First-principles data

| Compound | Space group | Theory | Remark | Result |
|---|---|---|---|---|
| PtPd2NiGe4 | Pm | WC | - | volume of the unit cell (8 atoms) 124.1 Å³ |
| Sc2SeTe2 | R3m | PET-OMAD-S+D3(BJ) (machine-learned potential) | - | volume of the unit cell (hexagonal axes) 378.3 Å³; number of atoms in the cell 15 |
| niobium trisulfide-I | P-1 | GFN1-xTB (tight binding) | doubtful | volume of the unit cell 259.7 Å³; number of formula units Z 4 |
| InGeTe | R-3m | rVV10 | - | volume of the unit cell (hexagonal axes) 589.1 Å³; number of formula units Z 6 |
| Ni3Zn3In2 | Pmm2 | GGA-PBE | - | volume of the unit cell 119.1 Å³; number of atoms in the cell 8 |
| SrCd2Ge2 | I4/mmm | r2SCAN+rVV10 | - | volume of the unit cell (10 atoms) 235.3 Å³ |
| AuSn2Bi | R-3m | BLYP | - | volume of the unit cell (hexagonal axes, Z = 3) 382.5 Å³ |
| Cu2MoCl6 | R-3 | rev-vdW-DF2 | - | volume of the unit cell (hexagonal axes) 582.8 Å³; number of atoms in the cell 27; volume per atom 21.59 Å³ |
| LiPbCeBr6 | P-31c | r2SCAN+U | - | volume of the unit cell 597.4 Å³; number of formula units Z 2 |
| B2 AuZn | - | r²SCAN | - | volume of the unit cell 31.21 Å³; number of atoms in the cell 2 |
| Zr4CN | Cmmm | optB86b-vdW | - | volume of the unit cell 197.3 Å³; number of formula units Z 2 |
| Y3Cr6Si2 | I-42m | GGA-PBE | - | volume of the unit cell 770.4 Å³; number of atoms in the cell 44 |